Simulation summary

- MgHgZn2S4 in I-42m, Hg vacancy: r²SCAN with HSE06 band edges (remark: further charges may be stable) luminescence band width at room temperature for capture of an electron by the defect with charge -1 0.40 eV
- EuCr2F12 in P-1: r²SCAN+U+rVV10 μ0M 0.59 T, spin polarisation P(EF) 100 %
- PdPt3Y2Zn2 in P3m1, No. 156: PBEsol stiffness matrix element C33 196.0 GPa, stiffness matrix element C44 46.40 GPa, Poisson's ratio (Hill) 0.342, longitudinal wave speed cL in a polycrystal 4.145 km s⁻¹, transverse elastic wave velocity in the polycrystal 2.030 km s⁻¹, Debye characteristic temperature from elastic data 258.5 K
- Cl2Fr2I3Na3 in Cm, No. 8: HSE06 ΔH_mix relative to Fr2Na3I5 (C2/m) and Fr2Na3Cl5 (C2/m) 15.66 meV atom⁻¹
- AgIn2NaTe4 in I-42m, No. 121: MS2 conduction-band effective mass 0.10 mₑ
- Ba2BiGaO in P2_1/m, No. 11: r²SCAN+rVV10 E_hull 68 meV atom⁻¹, cohesion energy 4.16 eV atom⁻¹, calculated density 6.14 g/cm3, formation energy per atom including spin-orbit coupling -1.573 eV atom⁻¹
- BFMgO2 in Pbca, No. 61: HSE06 calculated band gap 8.81 eV
- InSTb3 in Pnma, No. 62: r²SCAN+rVV10 formation energy -1.25 eV atom⁻¹
- AuCa2Sb in Fm-3m, No. 225, Au-site vacancy (VAu), in the growth that favours it most: r²SCAN+rVV10 with HSE06 band edges ΔEf(q = +1) with the Fermi energy at the VBM 0.44 eV, ΔEf(q = 0) with the Fermi energy at the VBM 0.80 eV
- BrCl3CrRb2 in Aea2, No. 41: r²SCAN+U+rVV10 volume per atom 29.5 Å3/atom
- Rh2Se4Zn in Fd-3m, No. 227, negative charge carriers (e⁻): HSE06 + spin-orbit coupling S at carrier concentration 1e+18 cm⁻³ and T = 900 K -656 uV/K, S at carrier concentration 1e+19 cm⁻³ and T = 900 K -485 uV/K, S at carrier concentration 1e+20 cm⁻³ and T = 900 K -294 uV/K, S at carrier concentration 1e+21 cm⁻³ and T = 900 K -139 uV/K
- RbRuF6 in R-3m: HSE06 calculated band gap 3.93 eV
- Pt4Sb4Ti3 in I-42m, No. 121, hole transport: r²SCAN + spin-orbit coupling (remark: The undoped crystal's own electrons and holes change the coefficient by 10 μV/K or more up to 10¹⁹ per cm³ at 900 K, and the second set's often at heavier doping and lower temperature too. Those values hang on the gap, and on giving electrons and holes the same relaxation time. HSE06 gives these bands a gap of 1.37 eV) S at carrier concentration 1e+18 cm⁻³ and T = 600 K 728 uV/K, S at carrier concentration 1e+19 cm⁻³ and T = 600 K 534 uV/K, S at carrier concentration 1e+20 cm⁻³ and T = 600 K 338 uV/K, S at carrier concentration 1e+21 cm⁻³ and T = 600 K 154 uV/K
- Al3As5Ba3 in R-3c, No. 167: r²SCAN+rVV10 shifted to the HSE06 gap calculated blueshift of the absorption onset from the bandgap 0.10 eV, photon energy hν at the 10 per micron onset of direct absorption 2.53 eV, α_direct at λ = 589 nm 1.3 per μm, maximum theoretical PV efficiency for a 0.5-micrometer-thick absorber (direct absorption only) 20.5 %
- ordered CdTe0.5Se0.5 in P3m1, No. 156: HSE06 + spin-orbit coupling intrinsic carrier concentration at 600 K 4.7e+15 cm⁻³, intrinsic carrier concentration at 900 K 1.2e+17 cm⁻³
- V8N in P42/mnm: r2SCAN calculated density 6.28 g/cm3, signed distance to the hull of all other phases (positive above) -13 meV atom⁻¹, cohesion energy 5.07 eV atom⁻¹, DOS at the Fermi level 0.95 per eV per atom
- Cu6Zn3As4S12 in R3, (01-12) surface, ending in AsS over AsS and Cu: r2SCAN E_vac − EF 5.15 eV
- CHf2NNb in R3m, No. 160: PET-MAD-S 1.6 (machine-learned potential) lowest optical phonon frequency at Γ (imaginary shown as negative) 90.79 cm^-1
- GaGeV4 in P4/mmm, No. 123, +2% biaxial strain in the (001) plane, other dimensions held: SevenNet-l3i5 (machine-learned potential) lowest optical phonon frequency at Γ (imaginary shown as negative) 102.5 cm^-1
- Rb3S8TiY3 in R-3m, No. 166: r²SCAN+rVV10 shifted to the HSE06 gap refractive index for 589 nm light polarised normal to the c axis 2.60, real part of the refractive index for E ∥ c at 589 nm 2.30
- GeNa16Te12Tl4 in I23, No. 197: HSE06 volume per atom 30.9 Å3/atom
- IrAl3 in P63/mmc, at 300 K: r2SCAN median free path ℓ of the phonons that carry heat 13 nm, median phonon group velocity (heat-carrying modes) 2.7 km s⁻¹, thermal-conductivity-weighted median phonon lifetime 5.1 ps
- skutterudite Ge3Rh2Se3, O atom occupying a Se lattice site (OSe), site 18f at 0.05 0.6 0.6, in the growth that favours it most: r²SCAN with HSE06 band edges ΔEf(q = 0) with the Fermi energy at the VBM 1.83 eV, ΔEf(q = -3) with the Fermi energy at the VBM 4.87 eV, ΔEf(q = -4) with the Fermi energy at the VBM 6.16 eV
- Mo4O3Zr9 in P6_3/mmc, No. 194: r2SCAN elastic constant C11 255 GPa, elastic constant C12 111 GPa, elastic constant C13 115 GPa, elastic constant C33 298 GPa, elastic constant C44 67.0 GPa